{"formula": "BaAg2CuV2O8", "sg": "P-1", "xc": "r2SCAN meta-GGA", "log moment slope with log volume": 0.14, "hydrostatic bulk modulus [GPa]": 69.0}
{"formula": "La2AgIn3", "sg": "Cm", "xc": "r2SCAN meta-GGA", "log moment slope with log volume": 0.81, "hydrostatic bulk modulus [GPa]": 58.4}
{"formula": "HfZrFeCo", "sg": "F-43m", "xc": "r2SCAN meta-GGA", "log moment slope with log volume": 2.15, "hydrostatic bulk modulus [GPa]": 144}
{"formula": "Ba2Gd(BO3)2Cl", "sg": "P2_1/m", "xc": "r2SCAN meta-GGA", "log moment slope with log volume": 0.01, "hydrostatic bulk modulus [GPa]": 69.5}
{"formula": "CaCoRuGe2", "sg": "I-4m2", "xc": "r2SCAN meta-GGA", "log moment slope with log volume": 11.2, "hydrostatic bulk modulus [GPa]": 103}
{"formula": "Ti6CoBi2", "sg": "P-62m", "xc": "r2SCAN meta-GGA", "log moment slope with log volume": 4.27, "hydrostatic bulk modulus [GPa]": 105}
{"formula": "LaMnNi3Al", "sg": "P-6m2", "xc": "r2SCAN meta-GGA", "log moment slope with log volume": 0.95, "hydrostatic bulk modulus [GPa]": 108}
{"formula": "W3MnIr4", "sg": "I4/mmm", "xc": "r2SCAN meta-GGA", "log moment slope with log volume": 1.39, "hydrostatic bulk modulus [GPa]": 316}
{"formula": "CrPd2Pt8", "sg": "C2/m", "xc": "r2SCAN meta-GGA", "log moment slope with log volume": 0.78, "hydrostatic bulk modulus [GPa]": 239}
{"formula": "Y3Sc2Ge3", "sg": "P63/mcm", "xc": "r2SCAN meta-GGA", "log moment slope with log volume": 3.06, "hydrostatic bulk modulus [GPa]": 79.2}
{"formula": "Ba8In2Sn", "sg": "C2/m", "xc": "r2SCAN meta-GGA", "log moment slope with log volume": 1.53, "hydrostatic bulk modulus [GPa]": 14.0}
{"formula": "Zr2Mn3Si", "sg": "P6_3/mmc", "xc": "r2SCAN meta-GGA", "log moment slope with log volume": 1.52, "hydrostatic bulk modulus [GPa]": 86.8}
{"formula": "Ag3Zn4F12", "sg": "Im-3", "xc": "r2SCAN meta-GGA", "log moment slope with log volume": 0.04, "hydrostatic bulk modulus [GPa]": 102}
{"formula": "Ba2CeCu2Te5", "sg": "C2/m", "xc": "r²SCAN+rVV10", "log moment slope with log volume": 1.03, "hydrostatic bulk modulus [GPa]": 39.3}
{"formula": "CrRu5", "sg": "Cm", "xc": "r2SCAN meta-GGA", "log moment slope with log volume": 3.70, "hydrostatic bulk modulus [GPa]": 280}
{"formula": "ScNiRhGa", "sg": "F-43m", "xc": "r2SCAN meta-GGA", "log moment slope with log volume": 5.68, "hydrostatic bulk modulus [GPa]": 155}
{"formula": "Ti6MnFe", "sg": "I4/mmm", "xc": "r2SCAN meta-GGA", "log moment slope with log volume": 4.37, "hydrostatic bulk modulus [GPa]": 130}
{"formula": "Ti6NbBi", "sg": "Amm2", "xc": "r2SCAN meta-GGA", "log moment slope with log volume": 3.23, "hydrostatic bulk modulus [GPa]": 106}
{"formula": "C14H12MnN2O6", "sg": "P21/c", "xc": "r²SCAN+rVV10", "log moment slope with log volume": 0.00, "hydrostatic bulk modulus [GPa]": 11.5}
{"formula": "ZrCoIr2", "sg": "P4/mmm", "xc": "r2SCAN meta-GGA", "log moment slope with log volume": 1.89, "hydrostatic bulk modulus [GPa]": 222}
{"formula": "Ba12Pd6Sn", "sg": "Im-3", "xc": "r2SCAN meta-GGA", "log moment slope with log volume": 0.29, "hydrostatic bulk modulus [GPa]": 18.5}
{"formula": "Gd3SnO", "sg": "Pm-3m", "xc": "r2SCAN meta-GGA", "log moment slope with log volume": 0.14, "hydrostatic bulk modulus [GPa]": 81.0}
{"formula": "Ni6AgAl", "sg": "P4/mmm", "xc": "r2SCAN meta-GGA", "log moment slope with log volume": 1.10, "hydrostatic bulk modulus [GPa]": 188}
{"formula": "Ni6CuSb", "sg": "P-6m2", "xc": "r2SCAN meta-GGA", "log moment slope with log volume": 2.80, "hydrostatic bulk modulus [GPa]": 189}
{"formula": "Ca2LaN", "sg": "P4/nmm", "xc": "r²SCAN+rVV10", "log moment slope with log volume": 0.91, "hydrostatic bulk modulus [GPa]": 36.0}